Simulation summary

Q: What does r²SCAN give for O$_2$Sr (C2)?
A: The G is 28 GPa and the modulus of elasticity in tension is 73 GPa.

When P2Sr3 (phase not stated) is measured, the density is 2.68 g/cm³.
Q: What does r2SCAN+rVV10 give for P$_2$Sr$_3$ (Ia-3)?
A: The G is 14.5 GPa, the modulus of elasticity in tension is 38.4 GPa, the Poisson's ratio is 0.32, the density ρ is 3.02 g/cc, the bulk modulus of elasticity is 35.6 GPa and the Ranganathan–Ostoja-Starzewski anisotropy index is 0.14.

Task: estimate the r²SCAN result for YSc2Al9 (P4/mmm).
Answer: G 76.3 GPa, modulus of elasticity in tension 178 GPa, Poisson's ratio 0.17, density ρ 3.29 g/cc, bulk modulus of elasticity 89.5 GPa and Ranganathan–Ostoja-Starzewski anisotropy index 0.00

Q: What does GGA-PBEsol give for Ba$_3$In$_2$Sn$_3$ (Cmcm)?
A: The G is 17 GPa and the modulus of elasticity in tension is 43 GPa.

Q: What does r²SCAN give for AlIr$_4$Ta$_3$ (P4/mmm)?
A: The G is 129 GPa, the modulus of elasticity in tension is 336 GPa, the Poisson's ratio is 0.30, the density ρ is 18.3 g/cc, the bulk modulus of elasticity is 286 GPa and the Ranganathan–Ostoja-Starzewski anisotropy index is 0.23.

Q: What does r²SCAN give for Ba$_3$LiO$_{20}$ScSi$_4$TeZn$_4$ (C2)?
A: The G is 46 GPa and the modulus of elasticity in tension is 119 GPa.

Q: What does r²SCAN give for MnO$_6$RhSr (P312)?
A: The G is 45.5 GPa, the modulus of elasticity in tension is 120 GPa, the Poisson's ratio is 0.31, the density ρ is 4.80 g/cc, the bulk modulus of elasticity is 98.8 GPa and the Ranganathan–Ostoja-Starzewski anisotropy index is 1.0.

Q: What does r²SCAN give for NbSbV$_2$ (Ama2)?
A: The G is 83.8 GPa, the modulus of elasticity in tension is 215 GPa, the Poisson's ratio is 0.28, the density ρ is 8.17 g/cc, the bulk modulus of elasticity is 166 GPa and the Ranganathan–Ostoja-Starzewski anisotropy index is 0.37.

Task: estimate the r2SCAN+U result for CaO$_8$ThV$_2$ (C2/c).
Answer: G 41 GPa and modulus of elasticity in tension 109 GPa

Q: What does GGA-PBEsol give for HfTi3C4 (R-3m)?
A: The G is 186 GPa and the modulus of elasticity in tension is 450 GPa.

Q: What does r²SCAN give for Ag$_2$GeS$_2$Te (Imm2)?
A: The G is 14 GPa and the modulus of elasticity in tension is 38 GPa.

Q: What does r²SCAN give for SrRh6Sn3As (P-6m2)?
A: The G is 67.1 GPa, the modulus of elasticity in tension is 176 GPa, the Poisson's ratio is 0.31, the density ρ is 9.67 g/cc, the bulk modulus of elasticity is 155 GPa and the Ranganathan–Ostoja-Starzewski anisotropy index is 0.22.

Task: estimate the r2SCAN+rVV10 result for As$_3$SbSn$_2$Zn$_2$ (C2).
Answer: G 33.0 GPa, modulus of elasticity in tension 83.7 GPa, Poisson's ratio 0.27, density ρ 5.62 g/cc, bulk modulus of elasticity 60.5 GPa and Ranganathan–Ostoja-Starzewski anisotropy index 0.59

Q: What does r²SCAN give for Al$_4$GdMo$_2$ (I4/mmm)?
A: The G is 90.4 GPa, the modulus of elasticity in tension is 223 GPa, the Poisson's ratio is 0.23, the density ρ is 6.26 g/cc, the bulk modulus of elasticity is 138 GPa and the Ranganathan–Ostoja-Starzewski anisotropy index is 0.21.

Task: estimate the r2SCAN+rVV10 result for GaO$_3$Sb (R-3).
Answer: G 29.1 GPa, modulus of elasticity in tension 71.9 GPa, Poisson's ratio 0.24, density ρ 5.43 g/cc, bulk modulus of elasticity 24.3 GPa and Ranganathan–Ostoja-Starzewski anisotropy index 7.4

Task: estimate the r²SCAN result for FeP$_8$W (P-31c).
Answer: G 134 GPa, modulus of elasticity in tension 314 GPa, Poisson's ratio 0.17, density ρ 5.63 g/cc, bulk modulus of elasticity 160 GPa and Ranganathan–Ostoja-Starzewski anisotropy index 0.04